Computed values

Formula & Symmetry & Functional & Imaginary part of the dielectric constant due to interband transitions at 3 eV & Imaginary part of the dielectric constant due to interband transitions at 5 eV \\
\hline
Y$_{5}$IrPd$_{2}$ & Pbam & r²SCAN & 10 & 6.3 \\